Hf$_2$TaMn$_3$ [P-3m1], double counting: fixed, bands: r2scan, kelvin: 600 | r2SCAN+DMFT at 600 K with a fixed double counting (remark: with mostly assumed scattering) | DMFT power factor in the paramagnetic state at 600 K: 0.0 μW/(cm K²) | electronic thermal conductivity κ$_e$ in the paramagnetic state at 600 K from DMFT: 62.9 W/mK